Simulation summary

Within DFT-r2SCAN, Ta₃Nb₂V (C2/m, no. 12) is found to have an EFG V_zz (V) of 0.32 ×10²¹ V/m², an asymmetry parameter η of the V EFG tensor of 0.96, a magnitude of e²qQ/h at the V site of 0.404 MHz and a maximum vanadium nuclear quadrupole resonance (NQR) frequency of 0.078 MHz.

CsCdTlCl₆ (P312, no. 149) (biaxially strained by +1.5% in the (0001) plane) was studied in MACE-MPA-0 (machine-learned potential), where its atomic volume equals 37.6 Å³ per atom.

Within r2SCAN+rVV10 with HSE06 band edges, Co on Mg's site in MgCdTe2 (Cm) (site 2a at 0.25 0 0.75, in the growth that favours it most) is found to have a formation energy at the VBM for charge state 0 of 0.54 eV and a formation energy at the VBM for charge state -1 of 2.36 eV.

Within r2SCAN+U, BaSrFeO₄ (Cmcm, no. 63) is found to have a logarithmic volume derivative of the magnetic moment of 0.18 and an inverse volume compressibility of 111 GPa.